DFT results

We ran DFT-r2SCAN on HoTc2 (P63/mmc) and found that its absorption cross section per unit volume of a small sphere in water from 400 to 700 nm is 11 μm²/μm³ and its absorption cross section per unit volume of a small sphere in water from 700 to 1350 nm is 3.0 μm²/μm³.

We ran DFT-r2SCAN on rhombohedral AgTiB (R3m, No. 160) and found that its absorption cross section per unit volume of a small sphere in water from 400 to 700 nm is 20 μm²/μm³ and its absorption cross section per unit volume of a small sphere in water from 700 to 1350 nm is 3.7 μm²/μm³.

We ran DFT-r2SCAN on tetragonal YRS (I4/mmm, No. 139) and found that its absorption cross section per unit volume of a small sphere in water from 400 to 700 nm is 22 μm²/μm³ and its absorption cross section per unit volume of a small sphere in water from 700 to 1350 nm is 5.3 μm²/μm³.

We ran DFT-r2SCAN on Zr2CrNiIr2Al2 (P-4m2) and found that its absorption cross section per unit volume of a small sphere in water from 400 to 700 nm is 9.8 μm²/μm³ and its absorption cross section per unit volume of a small sphere in water from 700 to 1350 nm is 3.9 μm²/μm³.

We ran DFT-r2SCAN on monoclinic Sn4Zn2Ca3 (C2/m, No. 12) and found that its absorption cross section per unit volume of a small sphere in water from 400 to 700 nm is 9.5 μm²/μm³ and its absorption cross section per unit volume of a small sphere in water from 700 to 1350 nm is 3.2 μm²/μm³.

When cubic RhMoTaTi (F-43m, No. 216) is calculated with DFT-r2SCAN, the absorption cross section per unit volume of a small sphere in water from 400 to 700 nm is 7.5 μm²/μm³ and the absorption cross section per unit volume of a small sphere in water from 700 to 1350 nm is 3.0 μm²/μm³.

We ran r²SCAN+rVV10 on Y6PdTe5 (C2/m) and found that its absorption cross section per unit volume of a small sphere in water from 400 to 700 nm is 15 μm²/μm³ and its absorption cross section per unit volume of a small sphere in water from 700 to 1350 nm is 12 μm²/μm³.

When hexagonal Sc4C2SbSe (P-6m2, No. 187) is calculated with DFT-r2SCAN, the absorption cross section per unit volume of a small sphere in water from 400 to 700 nm is 18 μm²/μm³ and the absorption cross section per unit volume of a small sphere in water from 700 to 1350 nm is 7.0 μm²/μm³.

When hexagonal In3PtY3Si2 (P-62m, No. 189) is calculated with DFT-r2SCAN, the absorption cross section per unit volume of a small sphere in water from 400 to 700 nm is 11 μm²/μm³ and the absorption cross section per unit volume of a small sphere in water from 700 to 1350 nm is 4.1 μm²/μm³.

When triclinic Al3Zn4 (P-1, No. 2) is calculated with DFT-r2SCAN, the absorption cross section per unit volume of a small sphere in water from 400 to 700 nm is 5.7 μm²/μm³ and the absorption cross section per unit volume of a small sphere in water from 700 to 1350 nm is 0.61 μm²/μm³.

When orthorhombic Pt6Pd5Nb (Immm, No. 71) is calculated with DFT-r2SCAN, the absorption cross section per unit volume of a small sphere in water from 400 to 700 nm is 11 μm²/μm³ and the absorption cross section per unit volume of a small sphere in water from 700 to 1350 nm is 2.8 μm²/μm³.

When orthorhombic CuTiSi (Pnma, No. 62) is calculated with DFT-r2SCAN, the absorption cross section per unit volume of a small sphere in water from 400 to 700 nm is 14 μm²/μm³ and the absorption cross section per unit volume of a small sphere in water from 700 to 1350 nm is 4.6 μm²/μm³.

We ran DFT-r2SCAN on cubic CuIrMgSc (F-43m, No. 216) and found that its absorption cross section per unit volume of a small sphere in water from 400 to 700 nm is 22 μm²/μm³ and its absorption cross section per unit volume of a small sphere in water from 700 to 1350 nm is 4.8 μm²/μm³.

We ran r²SCAN+rVV10 on rhombohedral Y2SiTe (R-3m, No. 166) and found that its absorption cross section per unit volume of a small sphere in water from 400 to 700 nm is 15 μm²/μm³ and its absorption cross section per unit volume of a small sphere in water from 700 to 1350 nm is 5.8 μm²/μm³.

When hexagonal GaSc4GeC2 (P-6m2, No. 187) is calculated with DFT-r2SCAN, the absorption cross section per unit volume of a small sphere in water from 400 to 700 nm is 21 μm²/μm³ and the absorption cross section per unit volume of a small sphere in water from 700 to 1350 nm is 5.5 μm²/μm³.

We ran DFT-r2SCAN on tetragonal Mo5B2As (I4/mcm, No. 140) and found that its absorption cross section per unit volume of a small sphere in water from 400 to 700 nm is 17 μm²/μm³ and its absorption cross section per unit volume of a small sphere in water from 700 to 1350 nm is 2.8 μm²/μm³.